{"formula": "LiZrIrSn", "sg": "F-43m", "xc": "PBEsol", "cell volume V (16 atoms) [Å³]": 263.8, "volume per atom [Å³]": 16.49}
{"formula": "IrPt4Ni3", "sg": "I4/mmm", "xc": "MACE-MPA-0 (machine-learned potential)", "unit cell volume (16 atoms) [Å³]": 222.0}
{"formula": "Re₂MoWTe₈", "sg": "Imm2", "xc": "r²SCAN+rVV10", "unit cell volume [Å³]": 628.2, "number of formula units Z": 2}
{"formula": "CsCl-type zirconium cobalt", "xc": "revTPSS", "unit cell volume [Å³]": 31.80, "number of atoms in the cell": 2, "volume per atom [Å³]": 15.90}